Computed values

cubic ZnSc3N (Pm-3m) by hybrid DFT (HSE06) → volume of the unit cell (5 atoms) 84.75 Å³, volume per atom 16.95 Å³
monoclinic GaAg5Te6 (C2/m) by r2SCAN+rVV10 → volume of the unit cell (Z = 2) 587.5 Å³
MgGeO3 (R32) by SevenNet-l3i5 (machine-learned potential) → volume of the unit cell (hexagonal axes) 301.2 Å³, number of atoms in the cell 30
rhombohedral Zn2BeMgTe4 (R3m) by hybrid DFT (HSE06) → volume of the unit cell (hexagonal axes) 682.4 Å³, number of formula units Z 3
NbCo3Si4 (R3) by BLYP → volume of the unit cell (hexagonal axes, Z = 3) 321.4 Å³
trigonal Ta2SrBa3O9 (P-3m1) by SevenNet-l3i5 (machine-learned potential) → volume of the unit cell 241.7 Å³, number of atoms in the cell 15
trigonal Nb6CN2 (P-31m) by hybrid DFT (HSE06) → volume of the unit cell (Z = 1) 120.7 Å³, volume per atom 13.41 Å³
monoclinic K4RbF5 (C2/m) by DFT (r2SCAN) → volume of the unit cell 390.1 Å³, number of formula units Z 2
monoclinic ZnTeO4 (P2/c) by HISS → volume of the unit cell 131.6 Å³, number of atoms in the cell 12
2H-AlP by GFN1-xTB (tight binding) → volume of the unit cell 86.02 Å³, number of formula units Z 2, volume per atom 21.51 Å³
tetragonal Ag4NiPt5 (P4/mmm) by MACE-MPA-0 (machine-learned potential) → volume of the unit cell (Z = 1) 159.2 Å³
trigonal Al2NiZn3La2 (P3m1) by DFT-PBEsol → volume of the unit cell 160.3 Å³, number of atoms in the cell 8
rhombohedral ZnNaF3 (R3c) by hybrid DFT (HSE06) → volume of the unit cell (hexagonal axes, Z = 6) 367.8 Å³
B1 NpSb by DFT (r2SCAN) → volume of the unit cell 249.3 Å³, number of atoms in the cell 8
Sn3S4Te2 (P3m1) by SCAN+rVV10 → volume of the unit cell (9 atoms) 235.0 Å³
zinc blende GaSb (F-43m) by HSEsol → volume of the unit cell 224.6 Å³, number of formula units Z 4
tetragonal Mo4Ti (I4/m) by DFT-PBE → volume of the unit cell (Z = 2) 157.4 Å³
HfTiNbMn3 (I4/mmm) by BEEF-vdW (remark: doubtful) → volume of the unit cell 348.8 Å³, number of atoms in the cell 24, volume per atom 14.53 Å³
Ga4TeSe2S (P3m1) by rev-vdW-DF2 → volume of the unit cell 205.0 Å³, number of formula units Z 1
tetragonal Mn2NiLa4O10 (I4/mmm) by PBE+U → volume of the unit cell (34 atoms) 441.7 Å³
MnP-type CoAs by DFT (r2SCAN) → volume of the unit cell (Z = 4) 105.7 Å³
rhombohedral Nb3Ta2Ge (R-3m) by DFT-PBEsol → volume of the unit cell (hexagonal axes) 313.0 Å³, number of formula units Z 3, volume per atom 17.39 Å³
tetragonal SnLa2CaC (P4/mmm) by DFT-PBEsol → volume of the unit cell 131.5 Å³, number of atoms in the cell 5
cubic Pt7Zr (Fm-3m) by DFT (LDA) → volume of the unit cell 490.2 Å³, number of atoms in the cell 32, volume per atom 15.32 Å³